formula; symmetry; functional; result
PtPd2; P-3m1; r2SCAN+rVV10; "conventional cell volume 44.74 Å³; number of atoms in the cell 3"
As5Se8; F-43m; DFT (r2SCAN); "conventional cell volume 1372 Å³; number of formula units Z 4"
Al2Pt2NiCa; Cmmm; DFT (r2SCAN); conventional cell volume (12 atoms) 199.1 Å³
TiPt; R-3m; DFT-PBE; "conventional cell volume (hexagonal axes, Z = 3) 95.73 Å³; volume per atom 15.96 Å³"
Ni2LaSi; Pmmn; r2SCAN+rVV10; conventional cell volume (Z = 2) 137.9 Å³
chalcopyrite lithium indium selenide; -; PET-MAD-S 1.6+D3(BJ) (machine-learned potential); "conventional cell volume (Z = 4) 410.8 Å³; volume per atom 25.68 Å³"
Co4WV3Ge4; Pm; hybrid DFT (HSE06); conventional cell volume (Z = 1) 150.3 Å³
Sn3ZrO8; Cm; MACE-MPA-0 (machine-learned potential); "conventional cell volume 353.3 Å³; number of formula units Z 2"
W2Ti; I4/mmm; DFT-PBE; "conventional cell volume 96.58 Å³; number of atoms in the cell 6"
RuPtAl2; P4/mmm; DFT (r2SCAN); "conventional cell volume 54.42 Å³; number of atoms in the cell 4"
ZnIr7; Fm-3m; DFT (r2SCAN); "conventional cell volume 451.5 Å³; number of formula units Z 4"
HfCd3Cl6; C2/m; rev-vdW-DF2; "conventional cell volume 532.6 Å³; number of formula units Z 2"
CoPdNi2; R3m; hybrid DFT (HSE06); "conventional cell volume (hexagonal axes) 153.9 Å³; number of atoms in the cell 12; volume per atom 12.82 Å³"
Pd2Co5; C2/m; DFT-PBEsol; "conventional cell volume 165.3 Å³; number of formula units Z 2"
Nb4CN2; I4/mmm; DFT-PBE; "conventional cell volume 171.0 Å³; number of atoms in the cell 14"
Ni8Fe2GdTm; Pmm2; PBE+U; "conventional cell volume 165.5 Å³; number of atoms in the cell 12"
BiTe; P-3m1; vdW-DF-cx; conventional cell volume (Z = 6) 407.3 Å³
Sn3K6As5; Pmmn; r2SCAN+rVV10; conventional cell volume (56 atoms) 1712 Å³
Al8Ga23HfSb32; Imm2; r2SCAN+rVV10; "conventional cell volume 3695 Å³; number of atoms in the cell 128"
WUB4; Cmmm; DFT (r2SCAN); "conventional cell volume 253.9 Å³; number of atoms in the cell 24"
SiB2O4F2; I-42d; DFT-PBE; "conventional cell volume (Z = 4) 1053 Å³; volume per atom 29.24 Å³"
SnAlV4; I422; hybrid DFT (HSE06); "conventional cell volume 187.4 Å³; number of formula units Z 2"
InDyBa3S6; R-3c; r2SCAN+rVV10; "conventional cell volume (hexagonal axes) 1744 Å³; number of atoms in the cell 66"
YScNb2O8; P2; DFT (r2SCAN); "conventional cell volume 144.3 Å³; number of atoms in the cell 12; volume per atom 12.03 Å³"